SrxRu1−xO (x = 0.969) [Fm-3m], random mixed crystal / hybrid DFT (HSE06) / theoretical band-gap energy: 3.32 eV
AlIrS [Pmn2_1] / DD-PBE0 / theoretical band-gap energy: 0.91 eV
Ga2S2Te [I4_1md] / hybrid DFT (HSE06) / theoretical band-gap energy: 3.08 eV
As2FePdSr [I-4m2] / hybrid DFT (HSE06) / theoretical band-gap energy: 0.00 eV
Ca8AsP3I4 [R-3m] / r2SCAN+rVV10 / theoretical band-gap energy: 1.83 eV
Li2BaCrO4 [I-42m] / hybrid DFT (HSE06) / theoretical band-gap energy: 3.48 eV
ZnSn(Sb1−xPx)2 (x = 0.625) [I-42d], random mixed crystal / hybrid DFT (HSE06) / theoretical band-gap energy: 0.90 eV
Co2Te2Y5 [Cmcm] / r2SCAN+rVV10 / theoretical band-gap energy: 0.00 eV
rhombohedral perovskite LAO / hybrid DFT (HSE06) / theoretical band-gap energy: 5.32 eV; vs measured: band gap = 5.6 eV (perovskite)
RhTe [P21/c] / hybrid DFT (HSE06) / theoretical band-gap energy: 0.00 eV
HfRu5Ta4 [P4/mmm] / DFT (r2SCAN) / theoretical band-gap energy: 0.00 eV
CsSe4TaTl2 [I-42m] / DD-r2SCANH / theoretical band-gap energy: 3.39 eV
Cl6Cs2RbU [Pmmn] / r2SCAN+U / theoretical band-gap energy: 2.24 eV
C12H9BrCl3NO [P-1] / hybrid DFT (HSE06) / theoretical band-gap energy: 4.38 eV
tetragonal CuO2Sr, +0.75% axial strain in the [100] direction / DFT (LDA) / theoretical band-gap energy: 0.00 eV; vs measured: unstrained CuO2Sr (phase not stated): optical gap = 1.8 eV (charge-transfer gap)
Ba2Sr7, thin (10-11)-oriented layer, film thickness ~10 Å, {811}-oriented with respect to the parent cubic axes, Eu in place of the outermost Sr / HISS / theoretical band-gap energy: 0.00 eV